{"compound": "Ge2.667Si0.333N4", "space_group": "P6_3/m", "system": "chemically disordered alloy", "method": "r2SCAN", "mixing energy per atom (ΔE_mix) [meV/atom]": 3.0, "Ω (regular solution model) [eV per shared site]": 0.071, "volumetric mass density [g/cm^3]": 5.08, "relative volume of mixing ΔV_mix/V_Vegard [%]": -0.1}